Calculated properties

orthorhombic RhLaS3 in Pnma, orthorhombic, element: Rh; r2SCAN+rVV10, harmonic, at constant volume; r2SCAN harmonic phonon heat capacity at 298 K 112.5 J/(mol K)
monoclinic MgK2Br6 in C2/m, monoclinic; r2SCAN+rVV10; ΔE_hull 110 meV/atom; energy of cohesion 2.77 eV/atom; Fermi-level density of states 0.11 per eV per atom; bare electronic specific heat coefficient γ 2.25 mJ/(mol K²); crystallographic density Dx 3.42 g/cm3